First-principles data

r2SCAN+rVV10 with HSE06 band edges run on monoclinic AgMgGaSe3 (Cm, No. 8), vanadium substitutional on magnesium, under the most favorable growth conditions for the defect finished: formation energy at the VBM for charge state +1 = 0.47 eV, formation energy at the VBM for charge state 0 = 1.15 eV, formation energy at the VBM for charge state -1 = 3.21 eV
r2SCAN meta-GGA run on orthorhombic indium tellurate (Pnnm, No. 58) finished: bulk modulus B = 121 GPa
r2SCAN and r2SCAN+rVV10 run on Cs3SbO3 (P213) finished: largest electro-optic tensor element rij = 0.12 pm/V, maximum electro-optic figure of merit n³r = 0.71 pm/V, max. EO figure of merit n³r/εr (εr parallel to the field) = 0.09 pm/V, optical refractive index = 1.808
r2SCAN meta-GGA run on trigonal Hf2Sn2O (P-3m1, No. 164) finished: density of states within about 0.2 eV of the Fermi energy = 0.464 states/eV per atom